Simulation summary

Calculations on WPF (space group P$\bar{6}$m2) with rev-vdW-DF2 yield a unit-cell volume of 89.84 Å³, a number of formula units Z of 2 and a volume per atom of 14.97 Å³.
With GGA-PBEsol, we obtain for Sn3Si5Ge8 (space group R3m) a unit cell volume (hexagonal axes) of 1145 Å³ and a number of formula units Z of 3.
Calculations on Mn2WO6 (space group P321) with r²SCAN+U yield a unit cell volume (Z = 3) of 291.6 Å³.
Calculations on orthorhombic PdSe2 (space group Pbca) with HSE06+D3 yield a volume of the conventional unit cell (12 atoms) of 250.4 Å³.
With rVV10, we obtain for WVS2Te2 (space group P3m1) a unit-cell volume of 133.6 Å³ and a number of atoms in the cell of 6.
Calculations on Ga$_3$Al$_2$As$_4$Sb (space group R3m) with PET-OMat-S (machine-learned potential) yield a unit cell volume (hexagonal axes) of 746.4 Å³ and a number of atoms in the cell of 30.
Calculations on alpha-LiBi with GGA-PBE yield a unit cell volume (Z = 1) of 48.14 Å³.
Calculations on δ-NiIn (space group Pm-3m) with r2SCAN meta-GGA yield a unit-cell volume (2 atoms) of 30.20 Å³.
Calculations on RbLiZnO$_2$ (space group I$\bar{4}$m2) with DFT-LDA yield a cell volume V of 131.7 Å³ and a number of atoms in the cell of 10.
Calculations on Cd$_4$Se$_3$Te (space group Cm) with GGA-PBEsol yield a volume of the conventional unit cell of 482.7 Å³, a number of formula units Z of 2 and a volume per atom of 30.17 Å³.
Calculations on HoPtIn (space group P$\bar{6}$2m) with r2SCAN meta-GGA yield a cell volume (Z = 3) of 192.0 Å³ and a volume per atom of 21.33 Å³.
With MACE-MPA-0 (machine-learned potential), we obtain for Mn$_2$CuNiSe$_4$ (space group P$\bar{4}$2m) a cell volume (8 atoms) of 176.1 Å³.
Calculations on Ra$_3$IrO$_6$ (space group C2/m) with r2SCAN meta-GGA yield a unit cell volume (Z = 2) of 358.6 Å³.
Calculations on Cu$_2$Ni$_2$AsP (space group P4mm) with r2SCAN meta-GGA yield a volume of the unit cell of 75.91 Å³, a number of atoms in the cell of 6 and a volume per atom of 12.65 Å³.
With r2SCAN meta-GGA, we obtain for RhB$_2$ (space group Pmmn) a volume of the unit cell of 55.23 Å³, a number of formula units Z of 2 and a volume per atom of 9.205 Å³.
With GGA-PBEsol, we obtain for ordered In$_{0.5}$Ga$_{0.5}$Sb (space group P3m1) a cell volume of 126.2 Å³, a number of atoms in the cell of 4 and a volume per atom of 31.55 Å³.
Calculations on Ag$_2$Pt$_2$Ga (space group Immm) with r2SCAN meta-GGA yield a unit-cell volume (Z = 2) of 174.6 Å³ and a volume per atom of 17.46 Å³.
With r²SCAN+rVV10, we obtain for C$_{12}$H$_{11}$ClN$_4$O$_4$ (space group P$\bar{1}$) a volume of the unit cell of 627.2 Å³, a number of atoms in the cell of 64 and a volume per atom of 9.800 Å³.
Calculations on AlB2-type YB$_2$ with DFT-LDA yield a volume of the conventional unit cell of 34.61 Å³ and a number of formula units Z of 1.
With r2SCAN meta-GGA, we obtain for BaCd2PAs (space group P4mm) a volume of the conventional unit cell (Z = 1) of 150.7 Å³.
With r²SCAN+rVV10, we obtain for CaYCuAl (space group F$\bar{4}$3m) a cell volume V of 367.2 Å³ and a number of formula units Z of 4.
Calculations on MgYSn$_2$ (space group P4/mmm) with HSEsol yield a cell volume V of 95.39 Å³, a number of atoms in the cell of 4 and a volume per atom of 23.85 Å³.
With mBEEF, we obtain for Sc$_4$AsSb$_3$ (space group Cmmm) a volume of the conventional unit cell of 384.7 Å³ and a number of formula units Z of 2.
Calculations on Pb$_3$ZrSn$_2$O$_9$ (space group Amm2) with GGA-PBEsol yield a unit cell volume of 421.1 Å³ and a number of atoms in the cell of 30.